Within r2SCAN, a Ba4Ir3O10(100) slab (space group P21/c) (top layer O, then Ba and IrO) is found to have a mean in-plane tensile surface stress of 0.7 N/m. Within r²SCAN+rVV10, ordered Cs0.5Na0.5SnBr3 (space group R3) is found to have a computed energy gap of 1.96 eV. double perovskite Ca3WO6 ([100] axis strained uniaxially by -1.2%) was studied in MS2 (remark: doubtful), where its hole effective mass mh* harmonically averaged over directions equals 4.461 m₀. Within r²SCAN+rVV10 shifted to the HSE06 gap, C12H4F6 (space group C2/c) is found to have a refractive index extrapolated to infinite wavelength of 1.76, an optical permittivity ε_opt of 3.10, a refractive index at a wavelength of 589 nm of 1.81, a Δn(λ → ∞) of 0.389, a birefringence value (Δn) at λ = 589 nm of 0.439 and a V-number of 22. Within r²SCAN+rVV10, Cr2TaS6 (space group C2/m) is found to have a mean atoms-in-molecules (AIM) basin volume for Cr of 9.1 Å^3, a mean atoms-in-molecules (AIM) basin volume for Ta of 11.5 Å^3 and a mean atoms-in-molecules (AIM) basin volume for S of 23.7 Å^3. Ca3Pt2Ge3 (space group Cmcm) was studied in r2SCAN, where its mean atoms-in-molecules (AIM) basin volume for Ca equals 13.8 Å^3, its mean atoms-in-molecules (AIM) basin volume for Pt equals 27.6 Å^3 and its mean atoms-in-molecules (AIM) basin volume for Ge equals 24.0 Å^3. Within r²SCAN+rVV10 with HSE06 band edges, Gd3GaO6(110) grown on boron oxide (01-11) (remark: 4f levels left out) is found to have a valence band offset ΔEv (positive if lower in the substrate) of 1.18 eV and a conduction band offset ΔEc (positive if lower in the substrate) of -2.01 eV. Within r²SCAN with HSE06 band edges, F substituting for S (FS) in CuHg2GaS4 (space group I-4) (growth conditions giving the lowest defect formation energy) (remark: further charges may be stable) is found to have an energy of formation for net charge +1 with the electron chemical potential at the VBM of 0.19 eV and an energy of formation for net charge -1 with the electron chemical potential at the VBM of 2.00 eV. Within HSE06, Ba3ScTi2O9 (space group P-3m1) is found to have a computed band gap in one spin channel of 4.32 eV. Rb2Zn(SeO3)2 (space group R-3m) was studied in r2SCAN, where its 4p orbital population per Rb atom (occupied states) equals 6.0, its mean energy of the filled rubidium 4p states measured from the valence band edge equals -8.94 eV, its 3d orbital population per Zn atom (occupied states) equals 10, its mean energy of the filled zinc 3d states measured from the valence band edge equals -3.98 eV, its 4p orbital population per Se atom (occupied states) equals 2.2 and its mean energy of the filled selenium 4p states measured from the valence band edge equals -4.43 eV. Te substituting for Al (TeAl) in a-Al0.2857Mg0.1429O0.5714 was studied in HSE06 (remark: this method missed its lab check; a learned potential made the glass), where its σ[ε_vert(+3→+2) − E_VBM] over sites equals 0.46 eV, its σ[ε_vert(+2→+1) − E_VBM] over sites equals 0.53 eV and its σ[ε_vert(0→+1) − E_VBM] over sites equals 0.38 eV. Ni5GeO4(BO3)2 (space group Pmc21) was studied in r²SCAN+U, where its EFG tensor eigenvalue Vzz for Ge equals -5.32 ×10²¹ V/m², its Ge quadrupolar asymmetry parameter ηQ equals 0.53, its unsigned quadrupole coupling constant (QCC) of Ge equals 25.2 MHz and its highest pure quadrupole resonance frequency of germanium equals 4.11 MHz. Within r2SCAN, Li2Ba3NpO6 (space group C2/m) is found to have an average volume per atom of 18.4 Å^3/atom. An Al interstitial defect (Al_{i}) in bixbyite Dy2O3 was studied in HSE06, where its E_ZPL (hole capture, initial charge +2) equals 4.22 eV, its lattice relaxation energy for hole capture by the +2 charge state equals 1.05 eV, its ⟨ħω⟩ (h⁺ capture, initial q = +2) equals 49 meV, its lower-bound estimate of the Huang–Rhys parameter S for hole trapping in charge state +2 equals 21.4, its classical activation energy for non-radiative capture of a hole by the defect with charge +2 equals 2.39 eV and its peak emission energy Eem for hole capture at charge +2 (if radiative) equals 3.17 eV. KNaS (space group P63/mmc) was studied in PBEsol, where its average high-frequency dielectric constant equals 3.736, its zero-frequency electronic refractive index (directional average) equals 1.933 and its optical birefringence (extraordinary minus ordinary) equals 0.057. AlRhO3 (space group P63/mmc) was studied in r²SCAN shifted to the HSE06 gap, where its refractive index extrapolated to infinite wavelength equals 2.22, its optical permittivity ε_opt equals 4.94, its refractive index at a wavelength of 589 nm equals 2.30, its Δn(λ → ∞) equals 0.236, its birefringence value (Δn) at λ = 589 nm equals 0.271 and its V-number equals 20.